Simulation summary

* BeO (P63/mmc): r²SCAN volume of the unit cell 33.72 Å³, number of formula units Z 2
* intermetallic TiAg2Al (No. 225): MS2 volume of the unit cell 260.2 Å³, number of formula units Z 4
* beryllium mercury telluride (BeHg3Te4) (No. 115): N12 volume of the unit cell 253.7 Å³, number of atoms in the cell 8
* niobium chromium carbide (Nb2Cr2C3) (No. 12): r²SCAN+rVV10 volume of the unit cell 154.6 Å³, number of atoms in the cell 14
* aluminum orthoarsenate (AlAsO4) (No. 20): r²SCAN volume of the unit cell (24 atoms) 363.4 Å³, volume per atom 15.14 Å³
* La3NdSi4O5N6 (P213): r²SCAN volume of the unit cell (76 atoms) 1082 Å³, volume per atom 14.24 Å³
* strontium palladium copper nitride (Sr2PdCuN) (No. 123): HSE12 volume of the unit cell 104.9 Å³, number of atoms in the cell 5
* Y3AlC3 (Pmma): r²SCAN+rVV10 volume of the unit cell (Z = 2) 249.6 Å³
* intermetallic BaLa4Y4 (No. 139): vdW-DF-cx volume of the unit cell (Z = 2) 614.6 Å³, volume per atom 34.14 Å³
* ZnTaNi2 (P4/mmm): GGA-PBEsol volume of the unit cell (Z = 1) 50.70 Å³
* intermetallic Ti2VNi (No. 123): rVV10 volume of the unit cell (4 atoms) 57.80 Å³
* lithium aluminum tetrafluoride (LiAlF4) (No. 20): r²SCAN volume of the unit cell 260.4 Å³, number of formula units Z 4